Calculated properties

When Ta2Te in P4/nmm is calculated with r2SCAN+D4, the sliding barrier ΔE_slide is 2.73 meV Å⁻² and the interlayer sliding barrier (at the harder gap if there are two) is 2.73 meV Å⁻². When Mg10(CN2)9Br2 in No. 164 is calculated with r2SCAN+rVV10, the sliding barrier ΔE_slide is 0.85 meV Å⁻². We ran r2SCAN+rVV10 on Co2TaTe2 in No. 62 and found that its sliding barrier ΔE_slide is 1.73 meV Å⁻² and its interlayer sliding barrier (at the harder gap if there are two) is 1.73 meV Å⁻². We ran vdW-DF-cx on GeAs in No. 187 and found that its sliding barrier ΔE_slide is 2.13 meV Å⁻² and its interlayer sliding barrier (at the harder gap if there are two) is 2.13 meV Å⁻².